Within r²SCAN+rVV10, Tl2MgTe2 (Ibam) is found to have an electron DOS mass m<sub>de</sub> of 1.1 m_0, a N<sub>C</sub> (300 K) of 3.1e+19 cm^-3, an energy offset of the second conduction band from the first of 0.06 eV, an effective mass of a hole (m*<sub>h</sub>) of 0.78 m_0, a m<sub>h</sub>* (DOS) of 2.7 m_0 and an effective density of states at the valence band edge at 300 K of 1.1e+20 cm^-3.